Calculated properties

Q: What does r2SCAN meta-GGA give for triclinic Sn₂B₂O₅ (space group No. 1)?
A: The electron Frohlich coupling is 3.24, the electron polaron binding is 171 meV, the electron polaron mass is 2.7 m_e, the hole Frohlich coupling is 5.98 and the mean longitudinal polar phonon is 51 meV.

Q: What does r2SCAN meta-GGA give for monoclinic LaIn₃S₆ (space group No. 11)?
A: The electron Frohlich coupling is 0.828, the electron polaron binding is 27 meV, the electron polaron mass is 0.25 m_e, the hole Frohlich coupling is 2.12, the hole polaron binding is 71 meV and the hole polaron mass is 2.1 m_e.

Task: estimate the r2SCAN+rVV10 and r2SCAN result for tetragonal Ba₄As₂O (space group No. 107).
Answer: electron Frohlich coupling 1.44, electron polaron binding 31 meV, electron polaron mass 0.36 m_e, hole Frohlich coupling 1.77, hole polaron binding 38 meV and hole polaron mass 0.61 m_e

Task: estimate the r2SCAN meta-GGA result for hexagonal NaGaSiO₄ (space group No. 173).
Answer: electron Frohlich coupling 2.67, electron polaron binding 156 meV, electron polaron mass 0.78 m_e, hole Frohlich coupling 14.4 and mean longitudinal polar phonon 56 meV

Q: What does r2SCAN meta-GGA give for Ca3Si2O7 (space group P21/c)?
A: The electron Frohlich coupling is 2.85, the electron polaron binding is 177 meV, the electron polaron mass is 0.98 m_e, the hole Frohlich coupling is 7.13 and the mean longitudinal polar phonon is 60 meV.

Q: What does r2SCAN meta-GGA give for monoclinic In₂F₃ (space group No. 12)?
A: The electron Frohlich coupling is 3.32, the electron polaron binding is 107 meV, the electron polaron mass is 1.3 m_e, the hole Frohlich coupling is 4.29, the hole polaron binding is 140 meV and the mean longitudinal polar phonon is 31 meV.

Task: estimate the r2SCAN meta-GGA result for triclinic Sn₂GeF₆ (space group No. 2).
Answer: electron Frohlich coupling 5.46, electron polaron binding 221 meV, hole Frohlich coupling 6.91 and mean longitudinal polar phonon 37 meV

Q: What does r2SCAN meta-GGA give for LaTiNbO6 (space group C2)?
A: The electron Frohlich coupling is 5.48, the electron polaron binding is 427 meV and the mean longitudinal polar phonon is 72 meV.

Q: What does r2SCAN meta-GGA give for orthorhombic PbHfS₃ (space group No. 62)?
A: The electron Frohlich coupling is 2.37, the electron polaron binding is 63 meV, the electron polaron mass is 1.6 m_e, the hole Frohlich coupling is 1.89, the hole polaron binding is 52 meV and the hole polaron mass is 1.1 m_e.

Q: What does r2SCAN+rVV10 and r2SCAN give for triclinic ZnInAlTeSe₃ (space group No. 1)?
A: The electron Frohlich coupling is 0.424, the electron polaron binding is 12 meV, the electron polaron mass is 0.19 m_e, the hole Frohlich coupling is 0.754, the hole polaron binding is 21 meV and the mean longitudinal polar phonon is 28 meV.

Task: estimate the r2SCAN meta-GGA result for trigonal CaSbAsO₆ (space group No. 163).
Answer: electron Frohlich coupling 1.82, electron polaron binding 130 meV, electron polaron mass 0.62 m_e, hole Frohlich coupling 5.83 and mean longitudinal polar phonon 70 meV

Task: estimate the r2SCAN+rVV10 and r2SCAN result for triclinic NaMg₂(SO₃)₂(OH)·H₂O (space group No. 2).
Answer: electron Frohlich coupling 6.10, hole Frohlich coupling 7.88 and mean longitudinal polar phonon 61 meV

Task: estimate the r2SCAN meta-GGA result for Sr6HfO8 (space group Fm-3m).
Answer: electron Frohlich coupling 2.38, electron polaron binding 150 meV, electron polaron mass 0.81 m_e and mean longitudinal polar phonon 61 meV

Q: What does r2SCAN meta-GGA give for PbSbO2Cl (space group Cmcm)?
A: The electron Frohlich coupling is 1.82, the electron polaron binding is 69 meV, the electron polaron mass is 0.47 m_e, the hole Frohlich coupling is 4.97, the hole polaron binding is 207 meV and the mean longitudinal polar phonon is 37 meV.

Q: What does r2SCAN meta-GGA give for tetragonal CuMg₂AlSe₄ (space group No. 121)?
A: The electron Frohlich coupling is 0.435, the electron polaron binding is 18 meV, the electron polaron mass is 0.20 m_e, the hole Frohlich coupling is 1.39, the hole polaron binding is 57 meV and the mean longitudinal polar phonon is 41 meV.

Q: What does r2SCAN meta-GGA give for tetragonal Ba₂CaIn₂O₆ (space group No. 139)?
A: The electron Frohlich coupling is 2.00, the electron polaron binding is 100 meV, the electron polaron mass is 0.50 m_e and the mean longitudinal polar phonon is 49 meV.

Q: What does r2SCAN meta-GGA give for calcite-type ScBO₃?
A: The electron Frohlich coupling is 3.34, the electron polaron binding is 288 meV, the electron polaron mass is 3.3 m_e, the hole Frohlich coupling is 4.74, the hole polaron binding is 418 meV and the mean longitudinal polar phonon is 82 meV.

Task: estimate the r2SCAN meta-GGA result for apatite-type Ba₂La₃Si₃O₁₂F.
Answer: electron Frohlich coupling 14.5, hole Frohlich coupling 7.90 and mean longitudinal polar phonon 54 meV

Q: What does r2SCAN meta-GGA give for orthorhombic SnB₄S₇ (space group No. 31)?
A: The electron Frohlich coupling is 1.26, the electron polaron binding is 30 meV, the electron polaron mass is 0.69 m_e, the hole Frohlich coupling is 1.39, the hole polaron binding is 34 meV and the hole polaron mass is 0.90 m_e.

Task: estimate the r2SCAN+rVV10 and r2SCAN result for monoclinic KPrSiS₄ (space group No. 4).
Answer: electron Frohlich coupling 3.04, electron polaron binding 87 meV, electron polaron mass 2.3 m_e and mean longitudinal polar phonon 28 meV

Q: What does r2SCAN+rVV10 and r2SCAN give for CdIn2Se4 (space group I-42m)?
A: The electron Frohlich coupling is 0.450, the electron polaron binding is 10 meV, the electron polaron mass is 0.14 m_e, the hole Frohlich coupling is 0.972, the hole polaron binding is 23 meV and the hole polaron mass is 0.69 m_e.

Task: estimate the r2SCAN meta-GGA result for monoclinic GePN₃ (space group No. 4).
Answer: electron Frohlich coupling 1.02, electron polaron binding 96 meV, electron polaron mass 0.62 m_e, hole Frohlich coupling 2.53, hole polaron binding 242 meV and hole polaron mass 5.0 m_e

Task: estimate the r2SCAN meta-GGA result for rhombohedral ZnAlPSe (space group No. 160).
Answer: electron Frohlich coupling 0.461, electron polaron binding 19 meV, electron polaron mass 0.40 m_e, hole Frohlich coupling 0.589, hole polaron binding 25 meV and hole polaron mass 0.68 m_e

Q: What does r2SCAN meta-GGA give for orthorhombic RhVO₄ (space group No. 63)?
A: The electron Frohlich coupling is 0.668, the electron polaron binding is 64 meV, the hole Frohlich coupling is 0.654, the hole polaron binding is 62 meV and the mean longitudinal polar phonon is 93 meV.

Task: estimate the r2SCAN meta-GGA result for monoclinic CsTa(PO₄)₂ (space group No. 12).
Answer: electron Frohlich coupling 5.40, electron polaron binding 333 meV, hole Frohlich coupling 11.5 and mean longitudinal polar phonon 60 meV

Task: estimate the r2SCAN meta-GGA result for monoclinic Ca₂HfTiO₆ (space group No. 14).
Answer: electron Frohlich coupling 2.78, electron polaron binding 234 meV, hole Frohlich coupling 3.29, hole polaron binding 280 meV and mean longitudinal polar phonon 81 meV

Q: What does r2SCAN meta-GGA give for trigonal Cs₂LiGaF₆ (space group No. 164)?
A: The electron Frohlich coupling is 5.41, the electron polaron binding is 171 meV, the electron polaron mass is 2.6 m_e, the hole Frohlich coupling is 33.7 and the mean longitudinal polar phonon is 29 meV.

Task: estimate the r2SCAN+rVV10 and r2SCAN result for monoclinic Ga₂TeSeS (space group No. 9).
Answer: electron Frohlich coupling 0.764, electron polaron binding 20 meV, electron polaron mass 0.46 m_e, hole Frohlich coupling 1.10, hole polaron binding 30 meV and mean longitudinal polar phonon 26 meV

Q: What does r2SCAN meta-GGA give for Zn2Ti3O8 (space group P4332)?
A: The electron Frohlich coupling is 2.10, the electron polaron binding is 165 meV, the electron polaron mass is 1.4 m_e, the hole Frohlich coupling is 4.60 and the hole polaron binding is 376 meV.

Task: estimate the r2SCAN meta-GGA result for tetragonal Cd₂OS (space group No. 122).
Answer: electron Frohlich coupling 0.424, electron polaron binding 19 meV, electron polaron mass 0.12 m_e, hole Frohlich coupling 1.21, hole polaron binding 56 meV and mean longitudinal polar phonon 45 meV

Task: estimate the r2SCAN meta-GGA result for TiRuAl2 (space group F-43m).
Answer: electron Frohlich coupling 0.274, electron polaron binding 9.4 meV, electron polaron mass 0.47 m_e, hole Frohlich coupling 0.312, hole polaron binding 11 meV and hole polaron mass 0.72 m_e

Task: estimate the r2SCAN+rVV10 and r2SCAN result for triclinic AgCu₃In₄Te₈ (space group No. 1).
Answer: electron Frohlich coupling 0.087, electron polaron binding 1.8 meV, electron polaron mass 0.053 m_e, hole Frohlich coupling 0.253, hole polaron binding 5.1 meV and hole polaron mass 0.46 m_e